With r2SCAN meta-GGA, we obtain for Ni3 Pt4 W1 [I4/mmm] a nearest-neighbour bond length d(Ni–Pt) of 2.63 angstrom and a nearest-neighbour bond length d(W–Pt) of 2.67 angstrom.